First-principles data

According to DFT-PBEsol, tetragonal LiAgZnSiSe$_4$ in No. 82 (remark: doubtful) has a static dielectric constant of 9.7.
At the DFT-r2SCAN level, orthorhombic LaPdSi$_2$ in No. 63 shows a formation energy of -0.90 eV/atom.
According to DFT-r2SCAN, tetragonal BaCoRuAs$_2$ in No. 119 has an electrons per atom (filled shells, Ba 5p) of 6.0, a band centre from the Fermi level (filled shells, Ba 5p) of -14.34 eV, an electrons per atom (filled shells, Co 3d) of 8.0, a band centre from the Fermi level (filled shells, Co 3d) of -1.76 eV, an electrons per atom (filled shells, Ru 4d) of 7.5 and a band centre from the Fermi level (filled shells, Ru 4d) of -2.97 eV.
At the r2SCAN+rVV10 with HSE06 band edges level, a silicon atom occupying an aluminum lattice site in cubic ordered In$_{0.75}$Al$_{0.25}$As in No. 215 (growth conditions giving the lowest defect formation energy) (remark: further charges may be stable) shows a formation energy with Fermi level at valence band top (charge +1) of -0.37 eV and a formation energy with Fermi level at valence band top (charge 0) of 0.66 eV.
According to DFT-PBEsol, PrNiSi2 in Amm2 has a volume of 19.3 Å³/atom.
According to r2SCAN+U, the (010) surface of Ba3ScTi2O9 in Cmcm (on: anion) has an adsorption energy of H on an anion of -1.67 eV.
According to DFT-PBEsol, Mg3Be4S3Te4 in R3m has a formation energy of -0.67 eV/atom.
According to DFT-r2SCAN, CsTlPb in Cm has a mean on site force constant (Cs) of 16 N/m, a mean on site force constant (Tl) of 40 N/m and a mean on site force constant (Pb) of 56 N/m.